Calculated properties

We ran r²SCAN on GaH$_{2}$F in P4/mmm, No. 123 and found that its unit cell volume is 44.84 Å³ and its number of formula units Z is 1.